Computed values

DFT (r2SCAN) predicts that Gd4IrIn (space group F-43m) has a per-atom electron population of the occupied In(5s) states of 1.1, a centre of gravity of the occupied In 5s states with respect to the Fermi energy of -5.61 eV, a per-atom electron population of the occupied In(5p) states of 2.3 and a centre of gravity of the occupied In 5p states with respect to the Fermi energy of -1.99 eV.
DFT (r2SCAN) predicts that Y2In3Sn (space group Pmm2) has a per-atom electron population of the occupied Y(4d) states of 2.2, a centre of gravity of the occupied Y 4d states with respect to the Fermi energy of -2.24 eV, a per-atom electron population of the occupied In(5s) states of 1.1, a centre of gravity of the occupied In 5s states with respect to the Fermi energy of -6.30 eV, a per-atom electron population of the occupied In(5p) states of 2.1 and a centre of gravity of the occupied In 5p states with respect to the Fermi energy of -3.31 eV.
DFT (r2SCAN) gives MgPdAl (space group Pbcm) a per-atom electron population of the occupied Pd(4d) states of 9.5, a centre of gravity of the occupied Pd 4d states with respect to the Fermi energy of -3.75 eV, a per-atom electron population of the occupied Al(3p) states of 2.7 and a centre of gravity of the occupied Al 3p states with respect to the Fermi energy of -3.37 eV.
DFT (r2SCAN) gives Mg2ZnIn (space group P4/mmm) a per-atom electron population of the occupied Zn(3d) states of 10, a centre of gravity of the occupied Zn 3d states with respect to the Fermi energy of -7.53 eV, a per-atom electron population of the occupied In(5s) states of 1.7, a centre of gravity of the occupied In 5s states with respect to the Fermi energy of -5.73 eV, a per-atom electron population of the occupied In(5p) states of 3.5 and a centre of gravity of the occupied In 5p states with respect to the Fermi energy of -2.86 eV.
r²SCAN+rVV10 predicts that 1T-vanadium disulfide (space group P-3m1) has a per-atom electron population of the occupied V(3d) states of 3.7, a centre of gravity of the occupied V 3d states with respect to the Fermi energy of -3.00 eV, a per-atom electron population of the occupied S(3p) states of 4.4 and a centre of gravity of the occupied S 3p states with respect to the Fermi energy of -3.54 eV.
DFT (r2SCAN) predicts that ScAu5 (space group Cmmm) has a per-atom electron population of the occupied Sc(3d) states of 1.8, a centre of gravity of the occupied Sc 3d states with respect to the Fermi energy of -3.19 eV, a per-atom electron population of the occupied Au(5d) states of 9.7 and a centre of gravity of the occupied Au 5d states with respect to the Fermi energy of -4.67 eV.
DFT (r2SCAN) predicts that Nb2PdIn (space group Pmma) has a per-atom electron population of the occupied Nb(4d) states of 4.2, a centre of gravity of the occupied Nb 4d states with respect to the Fermi energy of -2.02 eV, a per-atom electron population of the occupied Pd(4d) states of 9.3, a centre of gravity of the occupied Pd 4d states with respect to the Fermi energy of -3.48 eV, a per-atom electron population of the occupied In(5s) states of 1.0 and a centre of gravity of the occupied In 5s states with respect to the Fermi energy of -6.45 eV.
DFT (r2SCAN) predicts that BaCa2MoO6 (space group R-3) has a per-atom electron population of the occupied Ba(5p) states of 5.9, a centroid of the occupied Ba 5p PDOS (E_VBM = 0) of -10.43 eV, a per-atom electron population of the occupied Mo(4d) states of 3.3, a centroid of the occupied Mo 4d PDOS (E_VBM = 0) of -3.65 eV, a per-atom electron population of the occupied O(2p) states of 5.1 and a centroid of the occupied O 2p PDOS (E_VBM = 0) of -1.51 eV.